Task: estimate the r2SCAN+rVV10 result for K2Zn3Cl8 [C2/m, No. 12].
Answer: formation energy from the elements -1.67 eV atom⁻¹

Task: estimate the GGA-PBEsol result for Mg2Pt2ZnIn [P-4m2, No. 115] (under an applied pressure of 2 GPa).
Answer: N(E) within ~0.2 eV of EF 0.409 states/eV per atom

Task: estimate the r2SCAN with HSE06 band edges result for Cd on the Ag site in KAg5S3 [P-62c, No. 190] (Wyckoff site 6h, x = 0.36, y = 0.36, z = 0.25, growth conditions giving the lowest defect formation energy).
Answer: formation energy in the +1 charge state with the Fermi level at the valence band maximum -0.16 eV and formation energy in the 0 charge state with the Fermi level at the valence band maximum 1.02 eV

Task: estimate the r²SCAN result for B2 YAu [Pm-3m].
Answer: formation energy from the elements -0.92 eV atom⁻¹

Q: What does r²SCAN give for TiNbZn [P4/nmm, No. 129]?
A: The average Ti Bader charge is 0.90 e, the average Nb Bader charge is -0.31 e and the average Zn Bader charge is -0.59 e.

Q: What does AM05 give for ordered Cd0.4Zn0.6S0.4Se0.6 [Imm2, No. 44]?
A: The volume is 23.5 Å3/atom.

Q: What does MVS give for PbSi2Ge3 [C222, No. 21]?
A: The calculated band gap is 0.46 eV.

Q: What does r²SCAN give for CaYAg2 [P4/mmm, No. 123]?
A: The bulk elastic modulus is 51 GPa.

Q: What does r²SCAN give for NaAl(AsO4)F [C2/c, No. 15]?
A: The formation energy from the elements is -2.45 eV atom⁻¹.

Task: estimate the HSE06 result for Cu2Al2SSe3 [C2].
Answer: volume 21.1 Å3/atom

Q: What does PET-OMat-S (machine-learned potential) give for MgYCu2 [P4/mmm] (remark: without LO-TO splitting)?
A: The highest-frequency Γ mode without LO–TO splitting is 233 cm^-1.

Task: estimate the r2SCAN with HSE06 band edges result for a Ba-on-Cd antisite defect in Ba3CdTa2O9 [P-3m1, No. 164].
Answer: (2+/0) charge transition level above the VBM 1.28 eV and (2+/0) charge transition level below the CBM 3.81 eV

Q: What does r²SCAN give for Pd2VSe4 [C2/m, No. 12]?
A: The Pd–Se nearest-neighbor distance is 2.52 Å and the V–Se nearest-neighbor distance is 2.53 Å.

Task: estimate the HSE06 result for a N–N defect pair (N_i–N_i) in diamond cubic Si.
Answer: complex binding energy (positive = bound) for (N_i–N_i)^0 formed from N_i^0 + N_i^0 4.00 eV

Task: estimate the r²SCAN result for Ba2PdScO6 [Fm-3m, No. 225].
Answer: average Ba Bader charge 1.59 e, average Pd Bader charge 1.63 e, average Sc Bader charge 2.07 e and average O Bader charge -1.14 e

Task: estimate the r2SCAN+rVV10 result for Tl3PaU2Te6 [C2/m, No. 12].
Answer: average Tl Bader charge 0.49 e, average Pa Bader charge 1.75 e, average U Bader charge 1.60 e and average Te Bader charge -1.07 e